We ran Boltzmann equation in r2SCAN+U on V2SiO5 (Fddd) (temperature: 600) (remark: without scattering by spins) and found that its r2SCAN+U direction-averaged lattice thermal conductivity κL at 600 K is 6.60 W m⁻¹ K⁻¹, its minimum over directions of the lattice thermal conductivity κl at 600 K from Boltzmann transport using r2SCAN with a Hubbard U correction is 3.77 W m⁻¹ K⁻¹ and its κL,max/κL,min at 600 K from the r²SCAN+U phonon BTE is 2.11.